Computed values

Q: What does HSE06 give for orthorhombic BaTa2S4 (space group Pmm2)?
A: The computed minimum direct energy gap is 1.25 eV and the computed Eg^SOC is 0.94 eV.

Task: estimate the HSE06 result for PbB2O3F2 (space group Iba2).
Answer: computed minimum direct energy gap 6.55 eV

Task: estimate the HSE06 result for rhombohedral BaCaTe2 (space group R-3m).
Answer: computed minimum direct energy gap 2.94 eV

Q: What does HSE06 give for K3PdF5 (space group C2/m)?
A: The computed minimum direct energy gap is 3.72 eV.

Task: estimate the vdW-DF-cx result for MgAl2H8 (space group C2) (no spin).
Answer: computed minimum direct energy gap 3.59 eV

Task: estimate the HSE06 result for rhombohedral TlSbF6 (thallium hexafluoroantimonate) (space group R-3).
Answer: computed minimum direct energy gap 5.68 eV and computed Eg^SOC 5.41 eV

Task: estimate the HSE06 result for monoclinic TlIn5S8 (space group C2/m).
Answer: computed minimum direct energy gap 2.67 eV

Task: estimate the r²SCAN+rVV10 result for trigonal CaBr2 (calcium bromide) (space group P-3m1).
Answer: computed minimum direct energy gap 5.29 eV

Q: What does HSE06 give for tetragonal LiBaTaO4 (space group I-4)?
A: The computed minimum direct energy gap is 6.41 eV.

Q: What does HSE06 give for cubic TlNdO2 (space group Fd-3m) (remark: 4f levels left out)?
A: The computed minimum direct energy gap is 3.05 eV.

Task: estimate the r²SCAN+U result for elpasolite K2NaCoF6 (spin polarisation off).
Answer: computed minimum direct energy gap 3.74 eV

Q: What does HSE06 give for tetragonal CsSn2I4Cl (space group I4/mcm)?
A: The computed minimum direct energy gap is 3.01 eV.

Task: estimate the HSE06 result for tetragonal Rb2LiInI6 (space group I4).
Answer: computed minimum direct energy gap 2.20 eV

Q: What does HSE06 give for tetragonal BaMgCdAs2 (space group I-4m2)?
A: The computed minimum direct energy gap is 1.09 eV.

Task: estimate the r²SCAN+U result for tetragonal MnCrTiO4 (space group P41).
Answer: computed minimum direct energy gap 1.34 eV

Q: What does r2SCAN give for chalcopyrite beryllium silicon nitride (space group I-42d)?
A: The computed minimum direct energy gap is 4.20 eV.